## Be<sub>2</sub>GeSiAs<sub>4</sub> [I-4]
PET-OMat-S (machine-learned potential) results
volume of the unit cell: 317.3 Å³
number of formula units Z: 2

## Co<sub>5</sub>Ni<sub>3</sub> [I-4m2]
EAM (force field) results
volume of the unit cell (Z = 2): 177.0 Å³

## CrB-type YGe
MACE-MPA-0 (machine-learned potential) results
volume of the unit cell (Z = 4): 184.2 Å³

## ZrTiC2 [P4/mmm]
DFT (r2SCAN) results
volume of the unit cell: 46.86 Å³
number of formula units Z: 1

## Pb<sub>3</sub>BiV<sub>3</sub>O<sub>12</sub> [Cc]
HSE06+D3 results
volume of the unit cell: 1217 Å³
number of atoms in the cell: 76

## IrCo2Al2Ga [I4/mmm]
HSE03 results
remark: doubtful
volume of the unit cell (24 atoms): 297.4 Å³
volume per atom: 12.39 Å³

## ordered Hg<sub>0.5</sub>Zn<sub>0.5</sub>Se<sub>0.5</sub>Te<sub>0.5</sub> [P3m1]
DFT (r2SCAN) results
volume of the unit cell: 232.9 Å³
number of atoms in the cell: 8
volume per atom: 29.11 Å³

## 4H-gallium selenide
PBE+D3(BJ) results
volume of the unit cell: 391.6 Å³
number of atoms in the cell: 16

## cubic tin dioxide [Pa-3]
rVV10 results
volume of the unit cell: 139.3 Å³
number of formula units Z: 4

## ordered Ge<sub>0.5</sub>Si<sub>0.5</sub>O<sub>2</sub> [Cmmm]
DFT (r2SCAN) results
volume of the unit cell (12 atoms): 103.1 Å³
volume per atom: 8.591 Å³

## Au6AlP3 [P-1]
r²SCAN+rVV10 results
volume of the unit cell: 366.0 Å³
number of formula units Z: 2
volume per atom: 18.30 Å³

## Sc<sub>2</sub>CSb [P6<sub>3</sub>/mmc]
CHGNet 0.3.0 (machine-learned potential) results
volume of the unit cell (8 atoms): 148.2 Å³

## CsAg2Br3 [Cmcm]
DFT (r2SCAN) results
volume of the unit cell (24 atoms): 835.3 Å³

## ZrHS [P4/nmm]
DFT (r2SCAN) results
volume of the unit cell: 86.40 Å³
number of formula units Z: 2
volume per atom: 14.40 Å³

## CaCd<sub>3</sub>O<sub>4</sub> [Pm-3m]
PET-MAD-S 1.6 (machine-learned potential) results
volume of the unit cell: 105.4 Å³
number of atoms in the cell: 8

## Ag<sub>3</sub>Ga<sub>2</sub> [C2/m]
HSE12s results
volume of the unit cell: 185.3 Å³
number of atoms in the cell: 10
volume per atom: 18.53 Å³

## Pd<sub>5</sub>Au<sub>6</sub>Zn [Immm]
DFT (r2SCAN) results
volume of the unit cell (24 atoms): 385.7 Å³

## In<sub>4</sub>PAsSb<sub>2</sub> [P3m1]
MACE-MPA-0+D3(BJ) (machine-learned potential) results
volume of the unit cell: 246.8 Å³
number of formula units Z: 1
volume per atom: 30.84 Å³

## NaCl-type aluminum arsenide
DFT (PBE) results
volume of the unit cell: 149.5 Å³
number of atoms in the cell: 8
volume per atom: 18.69 Å³

## GaAlBi<sub>2</sub> [Cm]
DFT (PBE) results
volume of the unit cell: 802.3 Å³
number of formula units Z: 6
volume per atom: 33.43 Å³

## Cu3InAlO6 [R3m]
DFT (PBEsol) results
volume of the unit cell (hexagonal axes): 370.1 Å³
number of formula units Z: 3
volume per atom: 11.21 Å³

## MgSe<sub>2</sub> [I4/mcm]
DFT (r2SCAN) results
volume of the unit cell (Z = 4): 251.4 Å³
volume per atom: 20.95 Å³

## Cs<sub>3</sub>Na<sub>3</sub>Bi<sub>2</sub> [P3m1]
DFT (r2SCAN) results
volume of the unit cell: 366.5 Å³
number of formula units Z: 1

## In<sub>2</sub>TeS [R-3m]
DFT (PBEsol) results
volume of the unit cell (hexagonal axes): 301.6 Å³
number of formula units Z: 3

## InAlP<sub>2</sub> [I-42d]
B1WC results
volume of the unit cell: 358.9 Å³
number of formula units Z: 4

## BaMg<sub>10</sub>Al<sub>2</sub> [Fmmm]
DFT (r2SCAN) results
volume of the unit cell: 1242 Å³
number of atoms in the cell: 52
volume per atom: 23.89 Å³

## CsRbS [P6<sub>3</sub>/mmc]
DFT-LDA results
volume of the unit cell (Z = 2): 189.1 Å³

## lithium tetraborate [I4<sub>1</sub>cd]
RPBE results
remark: it relaxed far from the starting structure
volume of the unit cell (104 atoms): 1052 Å³
volume per atom: 10.12 Å³

## tungsten
DFT (PBEsol) results
volume of the unit cell (2 atoms): 31.38 Å³

## TiV<sub>8</sub>W<sub>3</sub> [P3m1]
DFT (r2SCAN) results
volume of the unit cell: 170.2 Å³
number of atoms in the cell: 12

## BaS3 [Aea2]
DFT (PBEsol) results
volume of the unit cell: 435.6 Å³
number of atoms in the cell: 16

## NiSiS [Pca2<sub>1</sub>]
DFT (r2SCAN) results
volume of the unit cell (Z = 4): 167.3 Å³